First-principles data

Within r2SCAN+rVV10, Na3Sn4Cl12 in #204 is found to have a density of states at the Fermi level of 0.16 per eV per atom.

Within r2SCAN, CrMnAl2 in #99 is found to have an ω_p of 3.23 eV, a root-mean-square Fermi velocity of 3.17 ×10⁵ m/s, a ρλ of 16.3 ×10⁻¹⁶ Ω m², a smallest principal plasma frequency of 1.80 eV, a maximum plasma frequency of 3.75 eV and a ρλ along the most favorable axis of 12.1 ×10⁻¹⁶ Ω m².

thermessaite (K2Al(SO4)F3) (at 300 K) was studied in r2SCAN, where its κ_ph equals 1.1 W m⁻¹ K⁻¹, its lattice thermal conductivity without isotope scattering equals 1.1 W m⁻¹ K⁻¹, its κ_ph with boundary scattering for 100 nm grains equals 1.1 W m⁻¹ K⁻¹, its lattice thermal diffusivity equals 0.52 mm²/s and its C_V/V equals 2.15 MJ/(m³ K).

Within r2SCAN, NiAu2Sn4 in #166 is found to have a nearest-neighbour Ni–Au distance of 2.59 angstrom, a nearest-neighbour Ni–Sn distance of 2.72 angstrom and a nearest-neighbour Au–Sn distance of 2.76 angstrom.

Ba3Y2O6 in #55 was studied in r2SCAN, where its electron mass parallel to the c-axis equals 0.44 m_e, its electron effective mass along the a axis equals 1.1 m_e and its m_e* along b equals 1.9 m_e.

Within r2SCAN, V2Ir9Pt in P4/mmm is found to have a shear modulus μ of 207 GPa, a tensile modulus of 518 GPa, a Poisson's ratio ν of 0.25, a calculated density of 20 g cm⁻³, a bulk modulus −V(∂P/∂V) of 345 GPa and an A_U of 0.27.

Within r2SCAN, Ba2Ag5In4 in #69 is found to have a Ba 5d PDOS at E_F (states/eV/Ba atom) of 0.60, an Ag 4d PDOS at E_F (states/eV/Ag atom) of 0.041, an In 5s PDOS at E_F (states/eV/In atom) of 0.059 and an In 5p PDOS at E_F (states/eV/In atom) of 0.53.

SiSb2 in #55 was studied in r2SCAN+rVV10, where its atomic volume equals 29.5 A^3/atom.

Within G₀W₀@r2SCAN, IrSe2 in #62 (on the r2SCAN structure) is found to have a calculated minimum direct energy gap of 0.88 eV.

Within PBE0, a complex of a substitutional La impurity at the Hf site and a substitutional Zr impurity at the Hf site in monoclinic HfO2 in #14 is found to have a (1+/2+) defect level above the top of the valence band of 0.60 eV, a (0/1+) defect level above the top of the valence band of 0.69 eV and a (1-/0) defect level above the top of the valence band of 1.12 eV.

W5O11(PO4)2 in #4 was studied in HSE06, where its calculated band gap equals 0.00 eV.

Within r2SCAN+rVV10, K2TiSeS2 in #63 is found to have a calculated minimum direct energy gap of 1.21 eV.